DFT results

AlF2HO (No. 9)
functional: DFT-r2SCAN
volume of the unit cell: 171.6 Å³
number of atoms in the cell: 20

α-cristobalite silica
functional: non-SCC DFTB (tight binding)
volume of the unit cell (Z = 4): 162.2 Å³